Computed values

Calculations on tetragonal Mo₄ZrN₄ (molybdenum zirconium nitride) (I4/m) with SOGGA11 yield a unit cell volume of 196.3 Å³ and a number of atoms in the cell of 18.
With HSE12, we obtain for monoclinic Mg₂VO₃ (magnesium vanadium oxide) (C2/m) a unit cell volume of 113.4 Å³ and a number of formula units Z of 2.
With rVV10, we obtain for rhombohedral BiSb₃SeTe₅ (R3m) a unit cell volume (hexagonal axes) of 1009 Å³, a number of atoms in the cell of 30 and a volume per atom of 33.63 Å³.
With rVV10, we obtain for orthorhombic GaScBN₃ (Amm2) a unit cell volume (24 atoms) of 280.6 Å³.
Calculations on TaFeB3 (Cmcm) with r2SCAN yield a unit cell volume of 175.0 Å³ and a number of formula units Z of 4.
With PBE, we obtain for orthorhombic K₃OCl (Pnma) a unit cell volume (20 atoms) of 558.4 Å³ and a volume per atom of 27.92 Å³.
With mBEEF, we obtain for scheelite-type ScVO₄ (I4₁/a) a unit cell volume (24 atoms) of 255.3 Å³.
Calculations on trigonal GaAl₄BP₆ (P3m1) with HSEsol yield a unit cell volume (Z = 1) of 224.5 Å³ and a volume per atom of 18.71 Å³.
Calculations on tetragonal CsLi₂F₃ (cesium lithium fluoride) (I4/mmm) with AM05 yield a unit cell volume of 162.6 Å³ and a number of atoms in the cell of 12.
With r2SCAN, we obtain for rhombohedral GaSbAs₂ (R3̄m) a unit cell volume (hexagonal axes) of 258.8 Å³, a number of atoms in the cell of 12 and a volume per atom of 21.57 Å³.
Calculations on rhombohedral Al₇N₄P₃ (R3m) with PET-MAD-S 1.6 (machine-learned potential) yield a unit cell volume (hexagonal axes) of 593.3 Å³ and a number of formula units Z of 3.
With r2SCAN, we obtain for NbRh3In2 (P4/mmm) a unit cell volume of 97.18 Å³ and a number of formula units Z of 1.
With r2SCAN+rVV10, we obtain for orthorhombic K₂Te₂ (potassium telluride) (Immm) a unit cell volume of 344.7 Å³ and a number of atoms in the cell of 8.
With revTPSS, we obtain for Hf2TaNbGe2 (P-4m2) a unit cell volume of 108.1 Å³ and a number of atoms in the cell of 6.
With r2SCAN+D3, we obtain for cubic Cu₃I₄ (copper iodide) (P4̄3m) a unit cell volume (7 atoms) of 204.1 Å³.
With TM, we obtain for monoclinic HfTaTi₂N₂ (hafnium tantalum titanium nitride) (Pm) a unit cell volume (6 atoms) of 79.20 Å³ and a volume per atom of 13.20 Å³.